First-principles data

Calculations on Ba₃GaS₄Cl (No. 62) with r2SCAN+rVV10 yield a formation energy relative to the convex hull of 0.0 meV atom⁻¹, an E_coh of 4.79 eV per atom and a density ρ of 4.34 g/cc.
Calculations on S2O5F2 (P-421c) with r2SCAN+rVV10 shifted to the HSE06 gap yield an ordinary-ray index of refraction at a wavelength of 589 nm of 1.52 and a refractive index nc at 589 nm of 1.56.
With r2SCAN, we obtain for PtCu₄Ag (No. 2) an average volume of platinum atoms by Bader partitioning of 18.1 Å³, an average volume of copper atoms by Bader partitioning of 11.5 Å³ and an average volume of silver atoms by Bader partitioning of 15.1 Å³.
Calculations on Cs₃CrSe₄ (No. 39) with r2SCAN+rVV10 yield a Js of 0.039 T and a Fermi-level spin polarization of 100 %.
Calculations on LuSbI6 (C2) with r2SCAN+rVV10 shifted to the HSE06 gap yield a refractive index along c* at a wavelength of 589 nm of 2.57, a b-axis refractive index at 589 nm of 2.69 and a real part of the refractive index for E ∥ a at 589 nm of 2.69.
With r2SCAN, we obtain for MgRh₄Zn₂In (No. 123) an In NQCC (absolute value) of 7.71 MHz and a highest NQR transition frequency for In of 1.28 MHz.
Calculations on V₆C₃P (No. 146) with HSE12 yield a calculated band-gap energy of 0.00 eV.
Calculations on Mn₅PtPdNi₃ (No. 38) with PBEsol yield a density of electronic states g(E) within roughly 0.2 eV on either side of the Fermi level of 0.595 states/eV per atom, a spin polarisation in the vicinity of the Fermi level of -35.03 % and a highest spin moment of any atom of 3.709 μB.
With r2SCAN+rVV10, we obtain for C₁₂H₃₆Br₂P₄Tc (No. 121) an average electron effective mass of 16.00 m₀.
With r2SCAN+U, we obtain for Ca₂CoPtO₆ (No. 2) (remark: has imaginary modes) a largest imaginary phonon frequency of -122 cm^-1.
Calculations on Ba₂SrBiO₆ (No. 14) with HSE06 yield a calculated band-gap energy of 0.23 eV.
With r2SCAN+rVV10 and r2SCAN, we obtain for Ba₂AuP (No. 225) a band center of the strongest IR absorption of 148 cm^-1, an intensity of the strongest infrared line of 2495 km/mol, a total IR intensity of 2512 km/mol and a highest infrared-active longitudinal optical mode frequency of 213 cm^-1.
Calculations on CaFeAuP (No. 129) with r2SCAN yield a Fe 3d PDOS per atom integrated over occupied states of 6.9, an occupied Fe 3d band centre relative to EF of -2.94 eV, an Au 5d PDOS per atom integrated over occupied states of 9.8, an occupied Au 5d band centre relative to EF of -4.74 eV, a P 3p PDOS per atom integrated over occupied states of 4.3 and an occupied P 3p band centre relative to EF of -4.15 eV.
With HSE06 + SOC, we obtain for holes in the valence band of sodalite-type Sr₄Al₆O₁₂Se (remark: The holes are so heavy that they may hop rather than move in bands, which the calculation assumes) a 600 K Seebeck coefficient when doped to 1e+18 carriers per cubic centimeter of 790 μV K⁻¹, a 600 K Seebeck coefficient when doped to 1e+19 carriers per cubic centimeter of 591 μV K⁻¹, a 600 K Seebeck coefficient when doped to 1e+20 carriers per cubic centimeter of 392 μV K⁻¹ and a 600 K Seebeck coefficient when doped to 1e+21 carriers per cubic centimeter of 186 μV K⁻¹.
Calculations on ScHfN (No. 160) with r2SCAN yield a modulus of rigidity of 84 GPa and a Young's modulus of 211 GPa.
Calculations on ethylene glycol (C₂H₆O₂) with r2SCAN+rVV10 yield a hole effective mass along [100] of 4.6 m₀, a hole effective mass along b of 14 m₀ and a m*h,∥c of 16 m₀.
With r2SCAN+rVV10, we obtain for NaCa2Br5 (Cmcm) a formation energy relative to the convex hull of 50 meV atom⁻¹, an E_coh of 3.74 eV per atom and a density ρ of 3.02 g/cc.
With r2SCAN, we obtain for La3Ta3N8 (Pc) a net magnetization of 0.00 μ_B/atom.
Calculations on Mg2Zn3O5 (I-4m2) (-2% biaxial strain in the (001) plane) with HSE06 yield a calculated minimum direct band gap of 3.101 eV. As measured, Zn0.6Mg0.4O (alloy, wurtzite, P63mc) has an optical gap of 4.35 eV (film, 298 K, approximate, excitonic absorption edge, barrier layers, optical transmittance).
With r2SCAN, we obtain for triclinic Mg₂B₂O₅ a linear strain along a (%) per 1% increase in volume of 0.50, a percentage b-axis strain at 1% volumetric strain of 0.24 and a percent change in lattice parameter c per 1% change in volume of 0.29.
Calculations on ScNi₅ (No. 65) with r2SCAN yield an EFG tensor eigenvalue Vzz for Sc of 0.13 ×10²¹ V/m², an asymmetry parameter η of the Sc EFG tensor of 0.04, a Sc NQCC (absolute value) of 0.695 MHz and a highest NQR transition frequency for Sc of 0.149 MHz.
With r2SCAN with HSE06 band edges, we obtain for substitutional potassium on the barium site in Ba₅Ta₄O₁₅ (No. 164) (1a site at x = 0, y = 0, z = 0, growth conditions giving the lowest defect formation energy) (remark: further charges may be stable) an E_form (EF at midgap) of -0.03 eV.
With HSE06, we obtain for the fluorite-type CoF₂ (110) surface (top layer CoF₂, then CoF₂, from the bulk band edges) a surface ionization potential of 7.39 eV.
With r2SCAN+rVV10 and PBEsol+U, we obtain for MnInAlTe₄ (No. 82) a total (electronic + ionic) dielectric constant of 11.0.